Calculated properties

Task: estimate the MACE-MPA-0 (machine-learned potential) result for Ba2SnPbO6 (I4/mmm).
Answer: unit cell volume 310.4 Å³ and number of atoms in the cell 20